Compound & Symmetry & Functional & Remark & Result \\
\hline
GaAlSb$_{2}$ & R3m, #160 & MACE-MPA-0+D3(BJ) (machine-learned potential) & - & cell volume (hexagonal axes) 345.9 Å³; number of atoms in the cell 12 \\
ZnScO$_{2}$ & P2$_{1}$/c, #14 & r2SCAN & - & unit cell volume (Z = 16) 800.0 Å³; volume per atom 12.50 Å³ \\
CrRh & Pmma & r2SCAN & - & unit-cell volume (Z = 2) 53.96 Å³ \\
Li$_{2}$CdGe & I4/mmm, #139 & r2SCAN & - & cell volume (Z = 2) 132.2 Å³ \\
spinel cadmium indium selenide & - & r2SCAN+rVV10 & - & volume of the conventional unit cell (Z = 8) 1476 Å³ \\
Co$_{2}$PtAl$_{3}$ & P4/mmm, #123 & SevenNet-0 (machine-learned potential) & doubtful: it relaxed to a cell whose proportions differ from the given one's by over 8% & unit cell volume 76.24 Å³; number of atoms in the cell 6 \\
LaPdBi$_{2}$ & P4/nmm, #129 & r2SCAN & - & unit cell volume 221.0 Å³; number of formula units Z 2 \\
CdI2-type hafnium(IV) selenide & - & optB88-vdW & - & unit cell volume 77.17 Å³; number of formula units Z 1 \\
KAlS$_{2}$ & I$\bar{4}$m2, #119 & r2SCANh & - & volume of the unit cell (Z = 2) 180.8 Å³; volume per atom 22.60 Å³ \\
MgTiRh & P4/nmm & r2SCAN & - & volume of the unit cell (6 atoms) 97.44 Å³; volume per atom 16.24 Å³ \\
In$_{4}$Sn & C2/m, #12 & SG4 & - & cell volume 255.5 Å³; number of formula units Z 2 \\
LiSrLaTi$_{3}$O$_{9}$ & P3m1, #156 & SevenNet-0 (machine-learned potential) & - & cell volume V 181.7 Å³; number of atoms in the cell 15; volume per atom 12.12 Å³ \\
half-Heusler ScNiSb & - & PBE & - & unit-cell volume 227.9 Å³; number of atoms in the cell 12 \\
Na$_{3}$ReO$_{5}$ & P3$_{1}$21, #152 & r2SCAN & - & unit-cell volume (27 atoms) 354.2 Å³ \\
Rb2KLuF6 & P21/c & r2SCAN+rVV10 & - & unit cell volume 378.2 Å³; number of formula units Z 2 \\
URh2Si2 & P4/nmm & LDA & - & unit cell volume (10 atoms) 156.8 Å³ \\
RbPbI3 & I4/mcm & PET-OMat-S (machine-learned potential) & - & cell volume (20 atoms) 982.3 Å³ \\
KYSn$_{2}$O$_{6}$ & P4/mmm, #123 & PBEsol & - & volume of the conventional unit cell 130.4 Å³; number of atoms in the cell 10 \\
SiSn & Imm2, #44 & PBEsol & - & cell volume V (12 atoms) 321.3 Å³; volume per atom 26.77 Å³ \\
Tl3CuMn2S4 & Cm & r2SCAN & - & unit cell volume (20 atoms) 500.2 Å³ \\
CsNa2ScP2O8 & P-3m1 & HSE06 & - & volume of the conventional unit cell (14 atoms) 193.3 Å³ \\
Ba2SrMgSi2 & Pmc21 & MACE-MPA-0 (machine-learned potential) & - & volume of the conventional unit cell (12 atoms) 378.6 Å³ \\
K$_{5}$AuAs$_{2}$ & R$\bar{3}$m, #166 & MACE-MPA-0 (machine-learned potential) & - & unit-cell volume (hexagonal axes, Z = 3) 774.0 Å³ \\
Cr$_{4}$Al & I4/m, #87 & PET-OMat-S (machine-learned potential) & - & unit cell volume (10 atoms) 120.2 Å³; volume per atom 12.02 Å³ \\
Li$_{4}$AsH & I4$_{1}$/a, #88 & r2SCAN+D4 & - & unit cell volume (Z = 4) 360.6 Å³ \\
WReS$_{2}$Se$_{2}$ & P3m1, #156 & r2SCAN+D3(BJ) & - & cell volume V (Z = 1) 114.5 Å³ \\
Cr$_{3}$Al$_{4}$Ga$_{4}$ & Cm, #8 & r2SCAN & - & cell volume (22 atoms) 302.4 Å³ \\
FeZn & Pm$\bar{3}$m, #221 & PBEsol & - & unit cell volume 23.92 Å³; number of formula units Z 1; volume per atom 11.96 Å³ \\
Li2NiV3O8 & P31c & PBE+U & - & volume of the unit cell (Z = 2) 290.4 Å³ \\
CdSb$_{2}$O$_{4}$ & P4$_{2}$/mbc, #135 & r2SCAN & - & unit-cell volume 499.5 Å³; number of atoms in the cell 28 \\
In2AsBi & P-4m2 & PET-MAD-S 1.6 (machine-learned potential) & - & unit-cell volume (4 atoms) 105.9 Å³ \\
MgSb5 & P-3m1 & r2SCAN+rVV10 & - & unit cell volume 2141 Å³; number of formula units Z 12; volume per atom 29.73 Å³ \\